Simulation summary

formula	space group	method	distance to the convex hull [meV per atom]	cohesive energy E_c [eV per atom]	crystallographic density D_x [g cm⁻³]	heat of formation with spin-orbit effects included [eV per atom]
TlBe2(BO3)F2	R32	r2SCAN meta-GGA	0.0	5.69	4.74	-2.761